DFT results

Compound, Space group, System, Theory, Result
Ag8Sn3, C2/m, -, vdW-DF, density of states within about 0.4 eV of the Fermi level 0.304 states/eV per atom
Zr8Co2CuNi, "P422, no. 89", -, r2SCAN, density of states within about 0.4 eV of the Fermi level 1.132 states/eV per atom
AgSe, C2/m, -, AM05, density of states within about 0.4 eV of the Fermi level 0.370 states/eV per atom
ScAuAl, "P-62c, no. 190", -0.8% biaxial strain in the (10-10) plane, SG4, "density of states within about 0.4 eV of the Fermi level 0.437 states/eV per atom; mean in-plane stress, positive in tension -1.478 GPa"